First-principles data

We ran r²SCAN shifted to the HSE06 gap on CsSiF5 (Imm2) and found that its long-wavelength index of refraction is 1.32, its high-frequency dielectric constant ε_∞ is 1.74, its 589 nm refractive index is 1.32, its long-wavelength Δn is 0.009, its birefringence Δn at 589 nm is 0.009 and its Abbe number V_d is 110. We ran r²SCAN+rVV10 shifted to the HSE06 gap on HgPSeS2 (P-1) and found that its long-wavelength index of refraction is 2.61, its high-frequency dielectric constant ε_∞ is 6.83, its 589 nm refractive index is 2.83, its long-wavelength Δn is 0.445, its birefringence Δn at 589 nm is 0.535 and its absorption threshold for vertical transitions at α = 1 μm⁻¹ is 2.72 eV. We ran r²SCAN+rVV10 shifted to the HSE06 gap on Cs2ZrBr2F4 (I4/mmm) and found that its long-wavelength index of refraction is 1.66, its high-frequency dielectric constant ε_∞ is 2.75, its 589 nm refractive index is 1.68, its long-wavelength Δn is 0.095, its birefringence Δn at 589 nm is 0.109 and its Abbe number V_d is 42. When Pu2AgLiSe4 (P2/m) is calculated with r²SCAN shifted to the HSE06 gap, the long-wavelength index of refraction is 2.67, the high-frequency dielectric constant ε_∞ is 7.12, the 589 nm refractive index is 3.15, the long-wavelength Δn is 0.297, the birefringence Δn at 589 nm is 0.638 and the absorption threshold for vertical transitions at α = 1 μm⁻¹ is 2.12 eV. When C6H14Cl6N2Pt (R-3m) is calculated with r²SCAN+rVV10 shifted to the HSE06 gap, the long-wavelength index of refraction is 1.88, the high-frequency dielectric constant ε_∞ is 3.52, the 589 nm refractive index is 1.93, the long-wavelength Δn is 0.003, the birefringence Δn at 589 nm is 0.002 and the Abbe number V_d is 20. When C19H11NO2 (Pc) is calculated with r²SCAN+rVV10 shifted to the HSE06 gap, the long-wavelength index of refraction is 2.14, the high-frequency dielectric constant ε_∞ is 4.59, the 589 nm refractive index is 3.21, the long-wavelength Δn is 0.881, the birefringence Δn at 589 nm is 2.549 and the absorption threshold for vertical transitions at α = 1 μm⁻¹ is 2.12 eV. When C18H14Cl4CuN4O10 (P-1) is calculated with r²SCAN+rVV10 shifted to the HSE06 gap, the long-wavelength index of refraction is 1.91, the high-frequency dielectric constant ε_∞ is 3.66, the 589 nm refractive index is 2.11, the long-wavelength Δn is 0.628, the birefringence Δn at 589 nm is 0.813 and the absorption threshold for vertical transitions at α = 1 μm⁻¹ is 2.20 eV. We ran r²SCAN+rVV10 shifted to the HSE06 gap on InSr3P3 (Pnma) and found that its long-wavelength index of refraction is 2.82, its high-frequency dielectric constant ε_∞ is 7.93, its 589 nm refractive index is 3.26, its long-wavelength Δn is 0.024, its birefringence Δn at 589 nm is 0.038 and its absorption threshold for vertical transitions at α = 1 μm⁻¹ is 1.71 eV.